Within derived from AMSET without the carriers' screening of phonons (r2SCAN's bands fitted to HSE06's, with spin-orbit coupling), and from the phonons' Boltzmann equation (r2SCAN+rVV10), Ta2Te9 (space group P-1) is found to have a maximum n-type thermoelectric figure of merit at room temperature using the computed κ_L of 0.355.